Computed values

At the SevenNet-0 (machine-learned potential) level, HgZn4Se2Te3 (R3m, No. 160) shows an E_form of -0.5 eV atom⁻¹.
At the DFT-r2SCAN level, ScAu2In (P4/mmm) shows an Im ε_inter at ħω = 0.5 eV of 39, an Im ε_inter at ħω = 0.75 eV of 48, an Im ε_inter at ħω = 1 eV of 59, an Im ε_inter at ħω = 1.25 eV of 39, an Im ε_inter at ħω = 1.5 eV of 24 and an Im ε_inter at ħω = 2 eV of 14.
According to r2SCAN+U, FeIF3 (P21/c) has an average QTAIM atomic volume of Fe of 8.2 Å3, an average QTAIM atomic volume of I of 42.4 Å3 and an average QTAIM atomic volume of F of 16.2 Å3.
According to DFT-r2SCAN, Ag4SeS (P4mm, No. 99) (remark: signs depend on the cell's orientation) has a nonlinear optical coefficient d33 of 9.42 pm/V and a nonlinear optical coefficient d31 of 5.38 pm/V.
According to HSE06+BSE, CaPS3 (R-3) has a ground-state direct-exciton binding energy of 0.640 eV and a refractive index n at 589 nm with electron-hole interaction of 2.380.
At the HSE06 + SOC level, mobile electrons in BiSb3Te6 (R-3m, No. 166) shows a peak relaxation-time-normalized power factor at 600 K with S at least 100 μV K⁻¹ in absolute value of 10 ×10¹⁰ W/(m K² s) and a peak relaxation-time-normalized power factor at 900 K with S at least 100 μV K⁻¹ in absolute value of 13 ×10¹⁰ W/(m K² s).
At the r2SCAN+rVV10 level, Ni3Ga2Sb4 (P2_1/c, No. 14) shows a volumetric mass density of 8.01 g/cc, an energy relative to the most stable decomposition products of 121 meV/atom, an energy of cohesion of 3.71 eV atom⁻¹ and a DOS at the Fermi level of 0.32 per eV per atom.
At the DFT-r2SCAN level, Ga5P2As3 (I-4m2, No. 119) (remark: without LO-TO splitting) shows an ω_max(Γ) of 364 1/cm.